[r²SCAN] BaFeCoAs2 in I-4m2: hull distance = 48 meV/atom, cohesion energy = 4.08 eV per atom, electronic density of states at the Fermi level N(EF) = 0.39 per eV per atom, γ_band = 4.55 mJ/(mol K²), density ρ = 6.43 g/cc
[PBEsol+DMFT] cubic YRu in Pm-3m, -2.25% axial strain in the [111] direction: γ = 3.392 mJ/(mol K²)
[r²SCAN] tetragonal Ni3PdPt12 in P4/mmm: hull distance = 10 meV/atom, cohesion energy = 5.46 eV per atom, electronic density of states at the Fermi level N(EF) = 1.29 per eV per atom, γ_band = 48.6 mJ/(mol K²), density ρ = 18.76 g/cc, formation energy per atom including spin-orbit coupling = -0.066 eV per atom
[r²SCAN] rhombohedral BaPd12Ge6 in R-3m: hull distance = 46 meV/atom, cohesion energy = 4.45 eV per atom, electronic density of states at the Fermi level N(EF) = 0.45 per eV per atom, γ_band = 20.3 mJ/(mol K²), density ρ = 9.30 g/cc
[r2SCAN+rVV10] monoclinic Ce5CmP6 in C2/m: hull distance = 2 meV/atom, cohesion energy = 5.65 eV per atom, electronic density of states at the Fermi level N(EF) = 1.13 per eV per atom, γ_band = 3.21 ×10⁻⁴ k_B/K per atom, density ρ = 6.20 g/cc, net magnetic moment = 2.68 μB per formula unit
[PBEsol+DMFT] cubic Ta3VC4 in Pm-3m: γ = 9.696 mJ/(mol K²)
[r2SCAN+rVV10] amorphous SiZrON (36.5 at.% Si, 5 at.% Zr, 10 at.% O and 48.6 at.% N) (remark: a learned potential made the glass): vibrational entropy (300 K) = 1.37 k_B per atom, E_ZPE = 106 meV/atom
[r²SCAN] Au10In3 with Pt substituted for 2 of the 20 Au atoms and Sb for 1 of the 6 In atoms: volume change on formation from the elements = -6.87 %, formation energy = -0.1308 eV/atom, energy above competing phases = 0.0490 eV/atom
[r2SCAN+rVV10] tetragonal BeSnSb2 in I-42d: vibrational contribution to the entropy at 50 K = 20.8 J/(mol K), vibrational contribution to the entropy at 100 K = 53.2 J/(mol K), vibrational contribution to the entropy at 200 K = 102.0 J/(mol K), vibrational contribution to the entropy at 298 K = 136.0 J/(mol K), vibrational contribution to the entropy at 600 K = 201.6 J/(mol K), vibrational contribution to the entropy at 1000 K = 251.6 J/(mol K)
[r²SCAN] La2Hf2O5Se2 in I4/mmm: isochoric heat capacity CV at T = 50 K = 56 J/(mol K), isochoric heat capacity CV at T = 100 K = 132 J/(mol K), isochoric heat capacity CV at T = 200 K = 205 J/(mol K), isochoric heat capacity CV at T = 298 K = 234 J/(mol K), isochoric heat capacity CV at T = 600 K = 262 J/(mol K), isochoric heat capacity CV at T = 1000 K = 270 J/(mol K)
[r²SCAN] orthorhombic Ta2Ni3Ru3 in Pmmm: hull distance = 10 meV/atom, cohesion energy = 6.39 eV per atom, electronic density of states at the Fermi level N(EF) = 0.68 per eV per atom, γ_band = 12.80 mJ/(mol K²), density ρ = 13.13 g/cc, formation energy per atom including spin-orbit coupling = -0.301 eV per atom
[r2SCAN+rVV10] tetragonal Ag2ScAlTe4 in I-4: vibrational contribution to the entropy at 50 K = 82.4 J/(mol K), vibrational contribution to the entropy at 100 K = 166.4 J/(mol K), vibrational contribution to the entropy at 200 K = 281.6 J/(mol K), vibrational contribution to the entropy at 298 K = 355.2 J/(mol K), vibrational contribution to the entropy at 600 K = 491.2 J/(mol K), vibrational contribution to the entropy at 1000 K = 592.8 J/(mol K)
[PBEsol+DMFT] cubic Cr2Al3 in P4132: γ = 12.160 mJ/(mol K²)
[r²SCAN] orthorhombic ZrVCo in Amm2: hull distance = 69 meV/atom, cohesion energy = 5.17 eV per atom, electronic density of states at the Fermi level N(EF) = 0.83 per eV per atom, γ_band = 5.85 mJ/(mol K²), density ρ = 7.36 g/cc
[r²SCAN] orthorhombic Ca3SnH2 in Cmcm: vibrational contribution to the entropy at 50 K = 19.2 J/(mol K), vibrational contribution to the entropy at 100 K = 57.0 J/(mol K), vibrational contribution to the entropy at 200 K = 114.6 J/(mol K), vibrational contribution to the entropy at 298 K = 154.2 J/(mol K), vibrational contribution to the entropy at 600 K = 237.0 J/(mol K), vibrational contribution to the entropy at 1000 K = 306.6 J/(mol K)
[r²SCAN] orthorhombic ordered TiGe1.5Si0.5 in C2221: V(300 K) = 15.55 Å^3/atom, crystal density (300 K) = 6.08 g/cc, static-lattice bulk modulus = 125 GPa, inverse compressibility at 0 K = 122 GPa, inverse compressibility at 300 K = 119 GPa, Cp(300 K) = 70.5 J/(mol K)
[PBEsol+DMFT] Ta3Ni in Pm-3n, on the lattice of V3Ni: γ = 8.372 mJ/(mol K²)
[r²SCAN] Mg2Pd6B in P4/mmm: hull distance = 68 meV/atom, cohesion energy = 4.33 eV per atom, electronic density of states at the Fermi level N(EF) = 0.30 per eV per atom, γ_band = 6.48 mJ/(mol K²), density ρ = 8.78 g/cc
[r2SCAN+U] cubic CuPd2O4 in Fd-3m: hull distance = 132 meV/atom, electronic density of states at the Fermi level N(EF) = 0.47 per eV per atom, γ_band = 7.77 mJ/(mol K²), density ρ = 7.01 g/cc
[r²SCAN] orthorhombic La3Zn3Al8 in Immm: hull distance = 87 meV/atom, cohesion energy = 3.61 eV per atom, electronic density of states at the Fermi level N(EF) = 0.39 per eV per atom, γ_band = 12.9 mJ/(mol K²), density ρ = 4.77 g/cc
[r²SCAN] hexagonal Hf6AlP2 in P-62m: hull distance = 84 meV/atom, cohesion energy = 6.17 eV per atom, electronic density of states at the Fermi level N(EF) = 0.23 per eV per atom, γ_band = 4.86 mJ/(mol K²), density ρ = 11.47 g/cc, formation energy per atom including spin-orbit coupling = -0.775 eV per atom
[PBEsol+DMFT] orthorhombic Mo2C in Pnnm, in the Nb2C lattice: γ = 4.947 mJ/(mol K²) [measured: unstrained Mo2C (α-Mo2C, orthorhombic, carbon ordered, Pbcn): Sommerfeld coefficient 6.81 mJ/(mol K²)]
[r²SCAN] HfZrO4 in I41/a: isochoric heat capacity CV at T = 50 K = 18.6 J/(mol K), isochoric heat capacity CV at T = 100 K = 47.4 J/(mol K), isochoric heat capacity CV at T = 200 K = 89.4 J/(mol K), isochoric heat capacity CV at T = 298 K = 113.4 J/(mol K), isochoric heat capacity CV at T = 600 K = 138.0 J/(mol K), isochoric heat capacity CV at T = 1000 K = 145.2 J/(mol K)
[r2SCAN+rVV10] amorphous tantalum hafnium lanthanum oxide (Hf/(Ta+Hf+La) = 0.19, La/(Ta+Hf+La) = 0.08) (remark: a learned potential made the glass): vibrational entropy (300 K) = 2.53 k_B per atom, E_ZPE = 69.8 meV/atom
[r²SCAN] hexagonal Sr2Pd12Ge7 in P-6: hull distance = 8 meV/atom, cohesion energy = 4.44 eV per atom, electronic density of states at the Fermi level N(EF) = 0.48 per eV per atom, γ_band = 23.5 mJ/(mol K²), density ρ = 9.12 g/cc
[r²SCAN] orthorhombic CsCe2NiS5 in Immm: hull distance = 41 meV/atom, cohesion energy = 4.85 eV per atom, electronic density of states at the Fermi level N(EF) = 0.85 per eV per atom, γ_band = 18.00 mJ/(mol K²), density ρ = 4.80 g/cc
[r²SCAN] monoclinic Ta2Rh2Pt in C2/m: hull distance = 86 meV/atom, cohesion energy = 7.07 eV per atom, electronic density of states at the Fermi level N(EF) = 0.67 per eV per atom, γ_band = 7.85 mJ/(mol K²), density ρ = 16.27 g/cc, formation energy per atom including spin-orbit coupling = -0.576 eV per atom
[r2SCAN+rVV10] monoclinic Ba3Ag2As4 in C2/m: hull distance = 51 meV/atom, cohesion energy = 3.72 eV per atom, electronic density of states at the Fermi level N(EF) = 0.10 per eV per atom, γ_band = 2.07 mJ/(mol K²), density ρ = 6.14 g/cc
[PBEsol+DMFT] cubic TiVFeCo in F-43m, biaxially strained by -0.8% in the (001) plane: γ = 31.928 mJ/(mol K²)
[r²SCAN] tetragonal Ba2AgAu4Ge3 in P-4m2: hull distance = 23 meV/atom, cohesion energy = 3.73 eV per atom, electronic density of states at the Fermi level N(EF) = 0.41 per eV per atom, γ_band = 9.6 mJ/(mol K²), density ρ = 9.99 g/cc, formation energy per atom including spin-orbit coupling = -0.514 eV per atom
[PET-OMAD-S (machine-learned potential)] HfMoB4 in P6/mmm: entropy at 298.15 K = 92.64 J/(mol K)
[r²SCAN] cubic MnRuRhGe in F-43m: hull distance = 13 meV/atom, cohesion energy = 5.17 eV per atom, electronic density of states at the Fermi level N(EF) = 0.33 per eV per atom, γ_band = 3.12 mJ/(mol K²), density ρ = 10.16 g/cc